Task: estimate the GFN1-xTB (tight binding) result for Ag<sub>7</sub>Pd (Pmm2, orthorhombic).
Answer: conventional cell volume (8 atoms) 148.3 Å³

Task: estimate the MS0 result for Cs2SrZnBr6 (Fm-3m).
Answer: conventional cell volume (40 atoms) 1435 Å³